DFT results

We ran HSE06 hybrid DFT on gallium arsenate (space group P-43n) and found that its net magnetic moment is 0.00 μB/atom. We ran r²SCAN+D4 on bismuth bromide (space group P21/c) and found that its net magnetic moment is 0.00 μB/atom. We ran r2SCAN meta-GGA on W2CuLaO8 (space group P-1) and found that its net magnetic moment is 0.00 μB/atom. When calcium perrhenate (space group P4/nnc) is calculated with r2SCAN meta-GGA, the net magnetic moment is 0.00 μB/atom. When ScHf9Ir3Si (space group P63/mmc) is calculated with r2SCAN meta-GGA, the net magnetic moment is 0.00 μB/atom. When Ag2LiSb (space group Cmcm) is calculated with r2SCAN meta-GGA, the net magnetic moment is 0.00 μB/atom. When LaLi3O3 (space group P63/mmc) is calculated with HSE06 hybrid DFT, the net magnetic moment is 0.00 μB/atom. We ran HSE06+D3 on Ca2H2O (space group P-3m1) and found that its net magnetic moment is 0.00 μB/atom. When Pb3Zr5Ge (space group P63/mcm) is calculated with r2SCAN meta-GGA, the net magnetic moment is 0.00 μB/atom. We ran r²SCAN+rVV10 on Ge5As2Te (space group C2/m) and found that its net magnetic moment is 0.00 μB/atom. When NaNbN2 (space group Pna21) is calculated with r2SCAN meta-GGA, the net magnetic moment is 0.00 μB/atom. We ran r2SCAN meta-GGA on rhodium(III) sulfide (space group Pbcn) and found that its net magnetic moment is 0.00 μB/atom. We ran rev-vdW-DF2 on MoNbIn4S4 (space group Pm) and found that its net magnetic moment is 0.00 μB/atom. We ran r2SCAN meta-GGA on Sr2Pt2SiP (space group P-6m2) and found that its net magnetic moment is 0.00 μB/atom. When Ti3Mg2Ba2O10 (space group P4/mmm) is calculated with DFT (PBE), the net magnetic moment is 0.00 μB/atom. We ran r²SCAN+U on MoVLiO6 (space group P2) and found that its net magnetic moment is 0.00 μB/atom. When Mo3Ag3F22 (space group P4/m) is calculated with r²SCAN+U, the net magnetic moment is 0.04 μB/atom. When IrRhLa2 (space group Amm2) is calculated with r2SCAN meta-GGA, the net magnetic moment is 0.00 μB/atom. We ran r2SCAN meta-GGA on ErRb3O3 (space group C2/m) (remark: 4f moments left out) and found that its net magnetic moment is 0.00 μB/atom. When P4S3Br2 (space group Cm) is calculated with r²SCAN+D4, the net magnetic moment is 0.00 μB/atom. We ran r²SCAN+rVV10 on RuNa2ONCl5 (space group Pmn21) and found that its net magnetic moment is 0.00 μB/atom. We ran r²SCAN+rVV10 on Ba3B2S6 (space group R-3c) and found that its net magnetic moment is 0.00 μB/atom. When LiNiF3 (space group R-3) is calculated with r²SCAN+U (remark: the magnetic order is undecided), the net magnetic moment is 0.40 μB/atom. When ReWLu (space group Imma) is calculated with r2SCAN meta-GGA, the net magnetic moment is 0.00 μB/atom. When Nb4KO6 (space group P4/mmm) is calculated with r2SCAN meta-GGA, the net magnetic moment is 0.00 μB/atom. When Mn4CaO8 (space group Cm) is calculated with r²SCAN+U, the net magnetic moment is 1.08 μB/atom. When GaCdPS (space group R3m) is calculated with r2SCAN meta-GGA, the net magnetic moment is 0.00 μB/atom. When vanadium pentoxide (space group P4/nmm) is calculated with r2SCAN meta-GGA, the net magnetic moment is 0.00 μB/atom. We ran r²SCAN+rVV10 on Sr3P2S8 (space group P-3m1) and found that its net magnetic moment is 0.00 μB/atom. When Cr2SeSBr2 (space group Pmm2) is calculated with r²SCAN+rVV10 (remark: the magnetic order is undecided), the net magnetic moment is 1.00 μB/atom. When CePt2B2C (space group I4/mmm) is calculated with r2SCAN meta-GGA, the net magnetic moment is 0.00 μB/atom. We ran r2SCAN meta-GGA on SrSi2O5 (space group Pmn21) and found that its net magnetic moment is 0.00 μB/atom.